First-principles data

Crystal & Symmetry & Theory & Remark & Result \\
\hline
Hf6MoN7 & R-3 & r2SCAN & - & total magnetic moment 0.00 μB/formula unit \\
CrCdF$_{6}$ & R$\bar{3}$, rhombohedral & r2SCAN & - & total spin moment 2.0 μB per formula unit \\
SnRuSr$_{2}$O$_{6}$ & P4/mbm, tetragonal & TPSS & another spin order may be lower & net moment 2.01 μB/formula unit \\
Mn$_{3}$TiSb$_{4}$ & P6$_{3}$/mmc, hexagonal & r2SCAN & - & total magnetic moment 11.32 μB/formula unit \\
GaCdY & P6$_{3}$mc, hexagonal & LDA & - & net moment 0.00 μB/formula unit \\
CdMg$_{2}$SeS$_{2}$ & Cmc2$_{1}$, orthorhombic & HSE06 & - & total magnetization 0.00 μB per formula unit \\
HoNiSb2 & P4/nmm & r2SCAN & 4f moments left out & total spin moment 0.00 μB per formula unit \\
tetradymite-type Sb$_{2}$Te$_{2}$Se & - & r2SCAN+rVV10 & - & magnetic moment 0.00 μB per formula unit \\
Ir$_{3}$CaSr$_{2}$ & P6$_{3}$/mmc, hexagonal & r2SCAN & - & net moment per formula unit 0.00 μB \\
SiB$_{4}$P$_{3}$ & P$\bar{4}$3m, cubic & r2SCAN & - & total magnetic moment per formula unit 0.00 μB \\
Mo$_{2}$Zr$_{2}$Si & P4/nmm, tetragonal & r2SCAN & - & magnetic moment per formula unit 0.00 μB \\
Zr$_{2}$Sc$_{6}$N$_{7}$ & Fm$\bar{3}$m, cubic & r2SCAN & - & magnetic moment 0.00 μB/formula unit \\
As$_{2}$TeSe$_{2}$ & C2/m, monoclinic & r2SCAN & - & magnetic moment per formula unit 0.00 μB \\
Fe3Si & Fm-3m & PBEsol & - & net moment 4.89 μB/formula unit \\
Ta9Fe21Al10 & P4/nmm & r2SCAN & the magnetic order is undecided & total magnetic moment 8.01 μB per formula unit \\
K2Sn2S5 & C2/c & r2SCAN & - & magnetic moment per formula unit 0.00 μB \\